[DFT (r2SCAN)] Dy6S4Tl (Cmcm, #63): bulk modulus = 87 GPa
[DFT (r2SCAN)] Sc2FeSnSi (C2/m): bulk modulus = 93 GPa
[r²SCAN+rVV10] C9H15CoNO7P2 (Cc): bulk modulus = 29 GPa
[DFT (r2SCAN)] TcBe22 (Fd-3m): bulk modulus = 137 GPa